First-principles data

Sn3S2Cl2 in R-3m | r2SCAN+rVV10 | magnetization M 0.00 μB per atom
BeUO4 in Cmcm | r2SCAN+rVV10 | magnetization M 0.00 μB per atom
Mg1 N1 Na1 in P-6m2 | r2SCAN+rVV10 | magnetization M 0.00 μB per atom
Hg2WO4 in Pc | r2SCAN+U | magnetization M 0.00 μB per atom
LiSrP in P4/nmm | r2SCAN+rVV10 | magnetization M 0.00 μB per atom
Au2 Ga2 K1 in Pmmn | r²SCAN | magnetization M 0.00 μB per atom
cubic perovskite KCaH3 | HSE06+D3 | magnetization M 0.00 μB per atom
Re1 Tc3 Y2 in P6_3/mmc | GGA-PBEsol | magnetization M 0.00 μB per atom